DFT results

LiCl (100) (Fm-3m)/CuAlS2 (110) (I-42d) interface
functional: r2SCAN+rVV10
W_sep: 0.417 J/m2
minimum distance across the interface d_min: 2.35 Å
interface dipole potential: -1.55 eV

P213 CoSi(110) on Cc Cu2GeSe3(010)
functional: r2SCAN+rVV10
remark: this method failed a lab check: work of separation
W_sep: 1.35 J/m2

InAs (110) (F-43m)/Ba2ZnN2 (110) (I4/mmm) interface
functional: r2SCAN+rVV10
W_sep: 0.74 J/m2
minimum distance across the interface d_min: 1.93 Å
interface dipole potential: 1.82 eV

InGaAs2 (001) (P-4m2) [zincblende (100)]/MgS (100) (Fm-3m) interface
functional: r2SCAN+rVV10
W_sep: 0.38 J/m2
minimum distance across the interface d_min: 2.54 Å
interface dipole potential: 0.92 eV

P4/mbm YB4(100) on I4/mcm CuAl2(110)
functional: r2SCAN+rVV10
W_sep: 2.50 J/m2
minimum distance across the interface d_min: 2.12 Å
contact potential difference Φ(YB4) − Φ(CuAl2): -0.69 eV

BaSiO3 (001) (P2_12_12_1)/ZnTe (110) (F-43m) interface
functional: r2SCAN+rVV10
W_sep: 0.41 J/m2
minimum distance across the interface d_min: 1.95 Å
interface dipole potential: -1.63 eV

K (110) on a B-type pentoxide-type Ta2O5 (100) substrate
functional: r2SCAN+rVV10
remark: this method failed its lab check
W_sep: 0.84 J/m2
adhesion energy W_ad (capped at twice the metal's surface energy): 0.26 J/m2
equilibrium contact angle: 0 degrees

Fm-3m MgO(100) on Pnnm OsP2(101)
functional: r2SCAN+rVV10
W_sep: 0.83 J/m2
minimum distance across the interface d_min: 2.66 Å
interface dipole potential: -1.55 eV

TmMg (110) (Pm-3m)/B13C2 (01-12) (R-3m) interface
functional: r2SCAN+rVV10
W_sep: 4.25 J/m2
minimum distance across the interface d_min: 2.23 Å
contact potential difference Φ(TmMg) − Φ(B13C2): -1.29 eV

Fm-3m Rb2O(111) on Fm-3m NaH(100), fit 2
functional: r2SCAN+rVV10
W_sep: 0.143 J/m2
minimum distance across the interface d_min: 3.17 Å
interface dipole potential: -0.281 eV

Ag (100) (Fm-3m)/TmIn3 (100) (Pm-3m) interface
functional: r2SCAN+rVV10
W_sep: 1.90 J/m2
minimum distance across the interface d_min: 2.79 Å
contact potential difference Φ(Ag) − Φ(TmIn3): 0.721 eV

ScGe (001) (Cmcm)/RbI (100) (Fm-3m) interface
functional: r2SCAN+rVV10
remark: this method failed a lab check: work of separation
W_sep: 0.50 J/m2